- RbCd2AsSe (I-4m2, tetragonal): PBEsol cell volume (10 atoms) 325.0 Å³
- HfSeS4 (P-1, triclinic): optB88-vdW unit cell volume 132.8 Å³, number of atoms in the cell 6
- NiTiSiO5 (Pnma, orthorhombic): r2SCAN+U unit cell volume (32 atoms) 354.2 Å³, volume per atom 11.07 Å³
- K3CaZn2F9 (P-3m1): r²SCAN cell volume V 216.8 Å³, number of formula units Z 1, volume per atom 14.45 Å³